Simulation summary

* sodium strontium bromide (Na4SrBr6) [Cmcm, #63]: r2SCAN+rVV10 electron density of states mass 0.33 m_e, effective density of conduction states at 300 K 4.8e+18 per cm³, distance to the next conduction band 0.41 eV, hole mass 2.3 m_e, hole density of states mass 2.2 m_e, effective density of valence states at 300 K 8.3e+19 per cm³